compound & space group & theory & result \\
\hline
NaCuIn$_2$Se$_2$Te$_2$ & C2, no. 5 & GGA-PBEsol & volume of the unit cell 474.9 Å³; number of formula units Z 2 \\
SiPN$_3$ & Cc, no. 9 & r²SCAN+rVV10 & volume of the unit cell (20 atoms) 222.6 Å³ \\